First-principles data

* intermetallic SrNiIn₄ [Cmcm, orthorhombic]: GGA-PBEsol total magnetic moment per atom 0.0 Bohr magnetons per atom
* SbCr2AlO6 [R3]: r2SCAN meta-GGA total magnetic moment per atom 0.6 Bohr magnetons per atom
* Li2NpBr6 [P-31m]: r2SCAN+rVV10 total magnetic moment per atom 0.3 Bohr magnetons per atom
* Z-phase CrNbN: r2SCAN meta-GGA total magnetic moment per atom 0.0 Bohr magnetons per atom
* intermetallic Ca₂Au₂Pb [P4/mbm, tetragonal]: r2SCAN meta-GGA total magnetic moment per atom 0.0 Bohr magnetons per atom
* C2Te [R-3m]: r2SCAN+rVV10 total magnetic moment per atom 0.0 Bohr magnetons per atom
* NiMnSnSe₃ (nickel manganese tin selenide) [P2₁/m, monoclinic]: r2SCAN+rVV10 total magnetic moment per atom 0.6 Bohr magnetons per atom
* BaMn₂P₂ (barium manganese phosphide) [I4/mmm, tetragonal]: r2SCAN meta-GGA total magnetic moment per atom 0.0 Bohr magnetons per atom